Rh₂FeGa (P4/mmm) | DFT-HSE06 | unit-cell volume (4 atoms): 53.94 Å³ | volume per atom: 13.48 Å³
SrPdCd (P-6m2) | SevenNet-l3i5 (machine-learned potential) | unit-cell volume (Z = 1): 80.10 Å³ | volume per atom: 26.70 Å³
CdCl2-type nickel chloride | r2SCAN+rVV10 | unit-cell volume (hexagonal axes): 175.7 Å³ | number of formula units Z: 3
BaCaFe₂O₆ (P4/mmm) | SevenNet-l3i5 (machine-learned potential) | unit-cell volume: 122.0 Å³ | number of atoms in the cell: 10